tetragonal Li2SrNb2O7 [I4/mmm] was studied in DFT-r2SCAN, where its Bader volume averaged over Li sites equals 3.2 Å³, its Bader volume averaged over Sr sites equals 15.6 Å³, its Bader volume averaged over Nb sites equals 8.8 Å³ and its Bader volume averaged over O sites equals 14.5 Å³.
Within DFT-HSE06, pyrochlore lutetium stannate is found to have an a-axis lattice thermal conductivity at room temperature (BTE, HSE06) of 2.20 W/mK, a lattice thermal conductivity κ_b at room temperature from HSE06 BTE calculations of 2.20 W/mK, a HSE06 lattice thermal conductivity κ_lat in the c direction at room temperature from the phonon Boltzmann equation of 2.20 W/mK, a MFP below which phonons contribute 50% of κ_lat at room temperature (HSE06, BTE) of 21.5 nm, a Tr(κ_L)/3 of the isotope-pure crystal at room temperature from the phonon Boltzmann equation with HSE06 of 2.21 W/mK and a HSE06-BTE ratio of four-phonon to total scattering for heat-conducting modes at room temperature of 20.7 %.
Within DFT (LDA), rhombohedral Pt2AgCu3Al2 [R3m] (remark: doubtful: it includes the strain energy of another functional's geometry) is found to have a formation energy from the elements of -0.41 eV/atom.
Within DFT-HSE06, trigonal KNiO6I [P312] (+2.4% axial strain in the [0001] direction) is found to have a calculated E_g of 3.26 eV.
trigonal Zr5Hg4C2N2 [P3m1] was studied in DFT-r2SCAN, where its V/N equals 16.6 Å3/atom.
Within DFT-r2SCAN, SmYGe2 [P21/m] is found to have a formation energy from the elements of -0.98 eV/atom.
monoclinic K3Sc2PaTe6 [C2/m] was studied in r²SCAN+rVV10, where its Bader volume averaged over K sites equals 22.0 Å³, its Bader volume averaged over Sc sites equals 12.5 Å³, its Bader volume averaged over Pa sites equals 23.9 Å³ and its Bader volume averaged over Te sites equals 47.5 Å³.
Within PET-OMat-S (machine-learned potential), tetragonal MgTaIr2 [I4/mmm] is found to have a formation energy from the elements of -0.60 eV/atom.
Within DFT-HSE06, monoclinic BiCrAsO6 [C2] is found to have a clamped-ion dielectric permittivity ε(∞) of 5.52, a RI of 2.35, a refractive index anisotropy (Δn) of 0.188, an electronic zero-frequency reflectivity R(0) of 0.162 and an electronic polarizability of 15.3 Å³ per formula unit.
Within r²SCAN with spin–orbit coupling, holes in the valence band of orthorhombic LiMo2O5(AsO4) [Pmmn] is found to have a Seebeck coefficient α for a doping density of 1e+18/cm³ at 600 K of 773 uV/K, a Seebeck coefficient α for a doping density of 1e+19/cm³ at 600 K of 575 uV/K, a Seebeck coefficient α for a doping density of 1e+20/cm³ at 600 K of 376 uV/K and a Seebeck coefficient α for a doping density of 1e+21/cm³ at 600 K of 183 uV/K.
Zn2InTeO6 [C2/c] was studied in DFT-r2SCAN, where its density-of-states mass of conduction electrons equals 3.2 m0, its 300 K effective density of conduction-band states N_C equals 1.4e+20 per cm³, its ΔE to next CB (same spin) equals 2.27 eV, its hole effective mass equals 3.4 m0, its hole density-of-states effective mass equals 5.8 m0 and its effective density of states at the valence band edge at room temperature equals 3.5e+20 per cm³.
Within DFT-r2SCAN, orthorhombic YScGa4 [Immm] is found to have an yttrium electric field gradient (V_zz) of 0.91 ×10²¹ V/m², an Y quadrupolar asymmetry parameter η_Q of 0.31, a scandium electric field gradient (V_zz) of -0.42 ×10²¹ V/m², a Sc quadrupolar asymmetry parameter η_Q of 0.94, an abs(C_Q) for Sc of 2.22 MHz and a max. NQR freq. (Sc) of 0.431 MHz.